DFT results

* tetragonal Zr2Ga (I4/mcm): r2SCAN+rVV10 cohesive energy E_coh 5.54 eV per atom
* orthorhombic KH3Se2O6 (Pbcn): r²SCAN cohesive energy E_coh 3.58 eV per atom